First-principles data

formula	symmetry	case	method	remark	defect formation enthalpy with the Fermi energy at midgap [eV]
TiFeRuSi	F-43m	gallium dopant on a silicon site, in the growth that favours it most	r²SCAN with HSE06 band edges	-	-0.30
ordered Mg0.5Zn0.5S	P-4m2	aluminum dopant on a zinc site, in the growth that favours it most	r²SCAN with HSE06 band edges	-	-0.52
Ca4GeN4	P2_1/c	antimony dopant on a germanium site, in the growth that favours it most	r²SCAN with HSE06 band edges	further charges may be stable	2.66
Mg2InSbN4	Pmn21	Pm on In's site, in equilibrium with the phases into which the crystal would decompose	r²SCAN with HSE06 band edges	-	0.35